{"compound": "AuPd6Ge", "space_group": "P4/mmm", "method": "r²SCAN", "Pd 4d partial density of states at the Fermi level per eV per Pd atom": 0.70, "Au 5d partial density of states at the Fermi level per eV per Au atom": 0.25, "Ge 4s partial density of states at the Fermi level per eV per Ge atom": 0.19, "Ge 4p partial density of states at the Fermi level per eV per Ge atom": 0.25}
{"compound": "ordered NbSe1.5S0.5", "space_group": "P-6m2", "method": "r2SCAN+rVV10", "Nb 4d partial density of states at the Fermi level per eV per Nb atom": 0.74, "Se 4p partial density of states at the Fermi level per eV per Se atom": 0.079, "S 3p partial density of states at the Fermi level per eV per S atom": 0.17}
{"compound": "Co6Ni8Pt", "space_group": "R-3", "method": "r²SCAN", "Co 3d partial density of states at the Fermi level per eV per Co atom": 1.01, "Ni 3d partial density of states at the Fermi level per eV per Ni atom": 0.91, "Pt 5d partial density of states at the Fermi level per eV per Pt atom": 0.43}
{"compound": "PtPdGe2", "space_group": "Pmn21", "method": "r²SCAN", "Pd 4d partial density of states at the Fermi level per eV per Pd atom": 0.19, "Pt 5d partial density of states at the Fermi level per eV per Pt atom": 0.20, "Ge 4s partial density of states at the Fermi level per eV per Ge atom": 0.081, "Ge 4p partial density of states at the Fermi level per eV per Ge atom": 0.21}
{"compound": "In4Pd2Sc5", "space_group": "Pbam", "method": "r²SCAN", "Sc 3d partial density of states at the Fermi level per eV per Sc atom": 0.66, "Pd 4d partial density of states at the Fermi level per eV per Pd atom": 0.091, "In 5s partial density of states at the Fermi level per eV per In atom": 0.022, "In 5p partial density of states at the Fermi level per eV per In atom": 0.25}
{"compound": "CuY2Si2", "space_group": "C2/m", "method": "r²SCAN", "Y 4d partial density of states at the Fermi level per eV per Y atom": 0.67, "Cu 3d partial density of states at the Fermi level per eV per Cu atom": 0.082, "Si 3p partial density of states at the Fermi level per eV per Si atom": 0.19}
{"compound": "Cr2B3", "space_group": "Cmcm", "method": "r²SCAN", "Cr 3d partial density of states at the Fermi level per eV per Cr atom": 0.95, "B 2p partial density of states at the Fermi level per eV per B atom": 0.083}
{"compound": "V4Co5", "space_group": "I4/mmm", "method": "r²SCAN", "V 3d partial density of states at the Fermi level per eV per V atom": 0.87, "Co 3d partial density of states at the Fermi level per eV per Co atom": 0.53}
{"compound": "Zr3NiPt2Zn3", "space_group": "P-62m", "method": "r²SCAN", "Zr 4d partial density of states at the Fermi level per eV per Zr atom": 0.99, "Ni 3d partial density of states at the Fermi level per eV per Ni atom": 0.44, "Pt 5d partial density of states at the Fermi level per eV per Pt atom": 0.16, "Zn 3d partial density of states at the Fermi level per eV per Zn atom": 0.013}
{"compound": "Al3PtY", "space_group": "Pnma", "method": "r²SCAN", "Y 4d partial density of states at the Fermi level per eV per Y atom": 0.72, "Pt 5d partial density of states at the Fermi level per eV per Pt atom": 0.16, "Al 3p partial density of states at the Fermi level per eV per Al atom": 0.23}
{"compound": "Cs2U3OsO12", "space_group": "R-3m", "method": "r²SCAN", "U 6d partial density of states at the Fermi level per eV per U atom": 0.002, "U 5f partial density of states at the Fermi level per eV per U atom": 3.06, "Os 5d partial density of states at the Fermi level per eV per Os atom": 0.016, "O 2p partial density of states at the Fermi level per eV per O atom": 0.002}
{"compound": "Hf3CTe", "space_group": "Cmcm", "method": "r²SCAN", "Hf 5d partial density of states at the Fermi level per eV per Hf atom": 0.35, "C 2p partial density of states at the Fermi level per eV per C atom": 0.065, "Te 5s partial density of states at the Fermi level per eV per Te atom": 0.013, "Te 5p partial density of states at the Fermi level per eV per Te atom": 0.049}